First-principles data

We ran r²SCAN+rVV10 on a (10-10)-oriented surface of trigonal Ge3TeSe2 in #156 (outermost layer a half layer of GeSe, subsurface GeTe and, on the other side, outermost layer a half layer of GeSe, subsurface GeSe) and found that its mean surface energy is 0.49 J/m² and its mean tensile surface stress averaged over directions is 0.3 N/m.